At the r2SCAN+rVV10 level, Au1 Cs1 I6 (P-1, triclinic) shows a unit-cell volume of 333.2 Å³ and a number of atoms in the cell of 8.
According to DFT (PBEsol), Al2 Cu3 Ir2 Nb1 (P3m1, trigonal) has a conventional cell volume of 116.3 Å³, a number of atoms in the cell of 8 and a volume per atom of 14.53 Å³.
At the r2SCAN+rVV10 level, Se5 Th2 (Pbcn, orthorhombic) shows a volume of the unit cell (28 atoms) of 683.2 Å³ and a volume per atom of 24.40 Å³.
According to r2SCAN meta-GGA, B2 Ni1 Sc1 (Pnma, orthorhombic) has a unit-cell volume of 164.8 Å³ and a number of formula units Z of 4.
At the r2SCAN meta-GGA level, La1 Rh1 Si1 (P213, cubic) shows a volume of the unit cell (Z = 4) of 261.1 Å³ and a volume per atom of 21.76 Å³.
At the r2SCAN meta-GGA level, Co2 Fe2 Ni3 (C2/m, monoclinic) shows a cell volume of 154.8 Å³ and a number of atoms in the cell of 14.
At the vdW-DF-cx level, Ga2 Ge1 Ir4 Si1 Sr4 (I4mm, tetragonal) shows a unit cell volume of 537.5 Å³ and a number of atoms in the cell of 24.
At the MACE-MPA-0 (machine-learned potential) level, LaPdCu4 (Cmmm) shows a unit cell volume (12 atoms) of 197.6 Å³ and a volume per atom of 16.47 Å³.
At the r2SCAN+U level, Cs2 F10 Rb2 V3 (I4/mmm, tetragonal) shows a volume of the unit cell of 557.3 Å³ and a number of atoms in the cell of 34.
At the HSE06 hybrid DFT level, Ba2Ca2Cd2AsPBi2 (Cm) shows a unit cell volume of 626.1 Å³ and a number of formula units Z of 2.
At the PET-OMAD-S (machine-learned potential) level, Al3 Ga1 Sb4 (P-43m, cubic) shows a volume of the unit cell (8 atoms) of 231.9 Å³.
At the r2SCAN meta-GGA level, Ir1 Si1 Ta1 (Pnma, orthorhombic) shows a cell volume of 176.0 Å³ and a number of atoms in the cell of 12.